Calculated properties

- Sr2SiSe2S2 (space group #11), CB electrons: r²SCAN + SOC (S²σ/τ)_max at T = 600 K subject to abs(S) ≥ 100 μV/K 18 ×10¹⁰ W/(m K² s)
- MgGaAlSe4 (space group #82), free holes: r²SCAN + SOC (PF/τ)_max (300 K) 17 ×10¹⁰ W/(m K² s), (PF/τ)_max (600 K) 35 ×10¹⁰ W/(m K² s), (PF/τ)_max (900 K) 43 ×10¹⁰ W/(m K² s)